1. InTi3Se6 in R-3: r2SCAN+rVV10 main component V_zz of the EFG tensor at In -4.36 ×10²¹ V/m², In-site field-gradient asymmetry parameter 0.00, magnitude of e²qQ/h at the In site 81.4 MHz, highest zero-field quadrupole resonance frequency of the In nuclei 13.6 MHz, main component V_zz of the EFG tensor at Se 2.74 ×10²¹ V/m², Se-site field-gradient asymmetry parameter 0.16
2. Cu2Au4Al in I4/mmm, #139: r²SCAN density of electronic states at ε_F 0.30 per eV per atom
3. CoPd3 in R-3m, #166, (11-20) surface, 5.4 Å film: GAM D(E) averaged from about 0.2 eV below to about 0.2 eV above E_F 1.292 states/eV per atom, spin polarization around the Fermi energy -71.71 %, largest single-site spin moment (m_max) 2.214 μ_B
4. LaZrZn4 in P6/mmm, #191: r²SCAN average interband contribution to Im(ε) in the 800–2500 nm range 26
5. Sc2MgTiN in P4/mmm, #123: r²SCAN (remark: metallic, and in good metals electrons carry most of the heat) ratio of bulk modulus to shear modulus 1.35, P-wave velocity V_P 8.00 km s⁻¹, speed of sound (transverse waves) 4.89 km s⁻¹, average sound velocity 5.40 km s⁻¹, Debye characteristic temperature 625 K, glass limit of κ_lat 1.5 W m-1 K-1
6. AgMg2InTe4 in I-42m, #121, vacancy on the indium sublattice (VIn): HSE06 (0/-2) CTL above the VBM 1.20 eV, (0/-2) CTL below the CBM 0.85 eV, (-2/-3) CTL above the VBM 1.54 eV, (-2/-3) CTL below the CBM 0.51 eV
7. MgZn4Se4Te in Cm, #8, (010) surface, 4.1 Å film: HISS conduction band minimum below the vacuum level 2.88 eV
8. Ni(SCN)2 in C2/m, at 300 K: r2SCAN+rVV10 c-axis κ_ph within one 100 nm crystallite 1.5 W m-1 K-1
9. FeRh2Ir in I4/mmm, #139: r²SCAN calculated VBM–CBM gap 0.00 eV
10. Ba3La in Fm-3m, #225: GGA-PBEsol bulk modulus B 13 GPa
11. Ag2O(110) [Pn-3m] deposited on GeTe(110) [Fm-3m], fit 2: r2SCAN+rVV10 work of separation per unit area 1.06 J m⁻², shortest interfacial contact distance 1.73 Å, potential step due to the interface dipole 0.130 eV
12. NaBa4Am3O12 in Im-3m, #229: r²SCAN splitting between the top valence band and the next same-spin band 0.00 eV